Simulation summary

Task: estimate the DFT (r2SCAN) result for Ti4GeSi3 (No. 11).
Answer: Cp(300 K) 175.2 J/(mol K), mass-specific heat capacity at 300 K 0.504 kJ/(kg K) and electronic heat capacity 1.6 J/(mol K)

Task: estimate the DFT (r2SCAN) result for Zr2Si (No. 140).
Answer: Cp(300 K) 69.9 J/(mol K), mass-specific heat capacity at 300 K 0.332 kJ/(kg K) and electronic heat capacity 0.9 J/(mol K)

Q: What does DFT (r2SCAN) give for ZrGeSb (P4/nmm)?
A: The Cp(300 K) is 73.5 J/(mol K), the mass-specific heat capacity at 300 K is 0.257 kJ/(kg K) and the electronic heat capacity is 0.6 J/(mol K).

Q: What does DFT (r2SCAN) give for Ta (No. 229)?
A: The Cp(300 K) is 25.4 J/(mol K), the mass-specific heat capacity at 300 K is 0.140 kJ/(kg K) and the electronic heat capacity is 0.9 J/(mol K).
In the lab, Ta (Im-3m) shows a heat capacity of 25.7 J/(mol K) (bcc, 298 K).

Task: estimate the DFT (r2SCAN) result for NiPt3Si4 (No. 11).
Answer: Cp(300 K) 184.0 J/(mol K), mass-specific heat capacity at 300 K 0.244 kJ/(kg K) and electronic heat capacity 1.6 J/(mol K)

Q: What does DFT (r2SCAN) give for LaFe2P2 (I4/mmm)?
A: The Cp(300 K) is 115.5 J/(mol K), the mass-specific heat capacity at 300 K is 0.370 kJ/(kg K) and the electronic heat capacity is 1.5 J/(mol K).

Task: estimate the DFT (r2SCAN) result for MoRu3 (P63/mmc).
Answer: Cp(300 K) 97.6 J/(mol K), mass-specific heat capacity at 300 K 0.244 kJ/(kg K) and electronic heat capacity 2.8 J/(mol K)

Task: estimate the DFT (r2SCAN) result for L21 Co2FeSi.
Answer: Cp(300 K) 89.2 J/(mol K), mass-specific heat capacity at 300 K 0.443 kJ/(kg K) and electronic heat capacity 0.4 J/(mol K)

Q: What does DFT (r2SCAN) give for alpha-Hf?
A: The Cp(300 K) is 25.0 J/(mol K), the mass-specific heat capacity at 300 K is 0.140 kJ/(kg K) and the electronic heat capacity is 0.5 J/(mol K).
In experiments on Hf (P63/mmc), the heat capacity is 26.2 J/(mol K) (273 to 373 K, mean over range).